Calculated properties

C6H4BF3N2Se (P-1, triclinic) by r2SCAN+rVV10 => energy above the convex hull 264 meV/atom, cohesive energy 5.18 eV atom⁻¹, density 2.19 g/cm3
ZrMo2O8 (zirconium molybdate) (C2/c, monoclinic), uniaxial strain ∥ [100]: +2%, transverse dimensions constant by GW (G0W0@r2SCAN) => calculated minimum direct band gap 4.662 eV